DFT results

[SCAN] hexagonal vanadium diboride: cell volume V = 23.15 Å³, number of atoms in the cell = 3
[RPBE] GaIn2N3 [Imm2]: cell volume V = 181.9 Å³, number of atoms in the cell = 12
[vdW-DF-cx] AlGaN2 [Cm]: cell volume V = 267.0 Å³, number of formula units Z = 6
[r²SCAN+rVV10] BaS4Zn3 [P3_121]: cell volume V (Z = 3) = 536.2 Å³
[DFT-r2SCAN] F2OSc2Se [R-3m]: cell volume V (hexagonal axes) = 475.7 Å³, number of atoms in the cell = 36
[DFT-PBEsol] AgCd2InS4 [I-42m]: cell volume V = 388.4 Å³, number of formula units Z = 2
[DFT (LDA)] AuCuSn8 [C222]: cell volume V = 468.8 Å³, number of formula units Z = 2, volume per atom = 23.44 Å³
[MACE-MPA-0 (machine-learned potential)] FeIn [P4/mmm]: cell volume V = 33.04 Å³, number of formula units Z = 1, volume per atom = 16.52 Å³
[AM05] NbPdS2 [R-3m]: cell volume V (hexagonal axes, Z = 3) = 205.0 Å³
[DFT-r2SCAN] AlCoPtZr [F-43m] (remark: not the ground state): cell volume V = 250.5 Å³, number of formula units Z = 4
[GAM] AgPdZr4 [P4/mmm]: cell volume V = 128.1 Å³, number of atoms in the cell = 6
[PET-OMAD-S (machine-learned potential)] As2Ga5P2Sb [R3m]: cell volume V (hexagonal axes) = 680.6 Å³, number of atoms in the cell = 30
[r²SCAN+U] CdF4Ni [P2/c]: cell volume V (Z = 2) = 153.4 Å³
[DFT-PBEsol] B2 cobalt aluminide [Pm-3m]: cell volume V (Z = 1) = 22.49 Å³
[DFT-PBEsol] FeCoPtAu5 [Pmm2]: cell volume V (Z = 1) = 123.4 Å³, volume per atom = 15.43 Å³
[DFT-r2SCAN] lead sesquioxide [P2_1/c]: cell volume V = 313.2 Å³, number of formula units Z = 4
[DFT-PBE] AgLaO2 [R-3m]: cell volume V (hexagonal axes, Z = 3) = 237.2 Å³, volume per atom = 19.77 Å³
[DFT-PBEsol] half-Heusler NiSbSc [F-43m]: cell volume V = 219.9 Å³, number of formula units Z = 4
[PET-OMAD-S (machine-learned potential)] tungsten dioxide [P2_1/c]: cell volume V (12 atoms) = 118.6 Å³, volume per atom = 9.881 Å³
[DFT-r2SCAN] CuF4Na2 [P2_1/c]: cell volume V (Z = 2) = 168.1 Å³
[DFT-r2SCAN] Ga3RuSc4 [Pmm2]: cell volume V (8 atoms) = 151.8 Å³
[revTPSS] N8Nb7Ta [Fmm2]: cell volume V = 692.9 Å³, number of atoms in the cell = 64, volume per atom = 10.83 Å³
[DFT-PBEsol] KLiCdS2 [P2/c]: cell volume V (10 atoms) = 253.5 Å³, volume per atom = 25.35 Å³
[r²SCAN+rVV10] CdMg2S2Se [Cmc2_1]: cell volume V (Z = 4) = 584.9 Å³
[DFT-HSE06] TlCuThTeSe2 [Cmcm]: cell volume V = 740.2 Å³, number of formula units Z = 4, volume per atom = 30.84 Å³
[DFT-PBEsol] Hf2N2S [P-3m1]: cell volume V (Z = 1) = 69.37 Å³, volume per atom = 13.87 Å³
[DFT-r2SCAN] Ag2InSbSe4 [I-4m2]: cell volume V (16 atoms) = 369.6 Å³
[Stillinger-Weber (force field)] SeTeZn2 [Pmn2_1]: cell volume V = 204.8 Å³, number of atoms in the cell = 8
[revPBE+D3(BJ)] 3R-silver indium oxide: cell volume V (hexagonal axes) = 179.7 Å³, number of formula units Z = 3
[PBEsol+D3(BJ)] AuBr2Cs [P4/nmm]: cell volume V = 251.4 Å³, number of formula units Z = 2
[r²SCAN+rVV10] Ag12Cd5EuSe12SiSn5Te12 [C2]: cell volume V (Z = 2) = 2868 Å³, volume per atom = 29.88 Å³
[PET-MAD-S 1.6 (machine-learned potential)] CdZnW2O8 [P2]: cell volume V = 141.0 Å³, number of atoms in the cell = 12